Computed values

When Ag<sub>2</sub>EuSi<sub>2</sub> (I4/mmm) is calculated with r2SCAN, the net magnetic moment μ is 1.36 Bohr magnetons per atom.

When ULaCa<sub>2</sub>S<sub>6</sub> (R3) is calculated with r2SCAN+rVV10, the net magnetic moment μ is 0.00 Bohr magnetons per atom.

We ran r2SCAN+rVV10 on MnAu3Te4 (P-43m) and found that its net magnetic moment μ is 0.00 Bohr magnetons per atom.

We ran TASK on RhSrO<sub>3</sub> (Imma) and found that its net magnetic moment μ is 0.20 Bohr magnetons per atom.

When GaBeCuSe<sub>3</sub> (Cm) is calculated with r2SCAN+rVV10, the net magnetic moment μ is 0.00 Bohr magnetons per atom.

When Ni<sub>2</sub>TaB<sub>2</sub> (I4/mmm) is calculated with r2SCAN, the net magnetic moment μ is 0.00 Bohr magnetons per atom.

We ran r2SCAN+rVV10 on SnCd<sub>2</sub>GeAs<sub>4</sub> (I-4) and found that its net magnetic moment μ is 0.00 Bohr magnetons per atom.

When Cu4Ge3SiO12 (Pmm2) is calculated with r2SCAN+rVV10, the net magnetic moment μ is 0.00 Bohr magnetons per atom.